First-principles data

rev-vdW-DF2 gives LaCuOS (P4/nmm) a cell volume of 135.8 Å³, a number of atoms in the cell of 8 and a volume per atom of 16.97 Å³.
vdW-DF2 gives InCs2Cl5 (P4/mmm) a cell volume (8 atoms) of 298.2 Å³.
mBEEF predicts that AlCuNi2 (I4/mmm) has a cell volume (8 atoms) of 88.96 Å³ and a volume per atom of 11.12 Å³.
r²SCAN predicts that anticotunnite Li2O has a cell volume of 90.91 Å³ and a number of atoms in the cell of 12.